We ran DFT (r2SCAN) on a (110)-oriented film of Al₂RhNb (film thickness ~8 Å, plane indexed on the ordered lattice, Co replacing the outermost Al atoms) and found that its density of states within about 0.2 eV of the Fermi level is 0.750 states/eV per atom, its spin polarisation near the Fermi level is 0.04 % and its largest spin moment on one atom is 2.046 μB. When the (100) facet of IrY₂Si₂ [P4/mbm, no. 127] (12.9-Å-thick slab) is calculated with r2SCAN+SOC, the density of states within about 0.2 eV of the Fermi level is 0.573 states/eV per atom. When Nb₂C [P3̄m1, no. 164] (+2.4% (101̄0) biaxial strain) is calculated with MS-B86bl, the density of states within about 0.2 eV of the Fermi level is 0.390 states/eV per atom, the mean Fermi velocity is 3.915 10⁵ m/s, the energy relative to the unstrained cell is 16.19 meV/atom and the mean in-plane stress, positive in tension is 8.090 GPa. We ran DFT (PBEsol) on NbZrSiGe [Pmmm, no. 47] ((100) in-plane biaxial strain of +1%, no out-of-plane cell relaxation) and found that its density of states within about 0.2 eV of the Fermi level is 0.577 states/eV per atom, its mean Fermi velocity is 5.240 10⁵ m/s, its energy relative to the unstrained cell is 2.874 meV/atom and its mean in-plane stress, positive in tension is 2.878 GPa. We ran DFT (r2SCAN) on Hf2SnN [P63/mmc] (on the lattice of Ti2SnN) and found that its density of states within about 0.2 eV of the Fermi level is 0.332 states/eV per atom. When the (0001) facet of hcp Co (6.0-Å-thick slab) is calculated with LDA (VWN), the density of states within about 0.2 eV of the Fermi level is 1.208 states/eV per atom, the spin polarisation near the Fermi level is -72.02 % and the largest spin moment on one atom is 1.671 μB. We ran r2SCAN+rVV10 on IrLaGe₃ [I4mm, no. 107] and found that its density of states within about 0.2 eV of the Fermi level is 0.275 states/eV per atom. When Pt3CuAl2 [P4/mmm] is calculated with HSEsol+SOC, the density of states within about 0.2 eV of the Fermi level is 0.228 states/eV per atom. We ran r2SCAN+D3(BJ) on Pt [R3̄m, no. 166] and found that its density of states within about 0.2 eV of the Fermi level is 1.689 states/eV per atom, its mean Fermi velocity is 3.822 10⁵ m/s, its Drude plasma energy (mean over directions) is 7.760 eV, its Drude plasma energy (in the basal plane) is 8.264 eV, its Drude plasma energy (along c) is 6.640 eV and its resistivity times mean free path, ρλ (mean over directions) is 4.333 10⁻¹⁶ Ω m². In the lab, Pt (Fm-3m) shows a plasma energy of 6.6 eV (300 K, infrared Drude fit). In the lab, Pt (fcc, Fm-3m) shows a plasma energy of 5.15 eV (optical). We ran SOGGA on ZnTa₂Br₆ [C2/m, no. 12] (lattice fixed to that of Ta₂CdBr₆) and found that its density of states within about 0.2 eV of the Fermi level is 0.299 states/eV per atom. When Al₂MgB₆ [P6/mmm, no. 191] is calculated with DFT (LDA), the density of states within about 0.2 eV of the Fermi level is 0.090 states/eV per atom. When Cu₂Mg₂CsAs₃ [Pmmm, no. 47] (pressure: 1.5 GPa) is calculated with OFR2, the density of states within about 0.2 eV of the Fermi level is 0.470 states/eV per atom.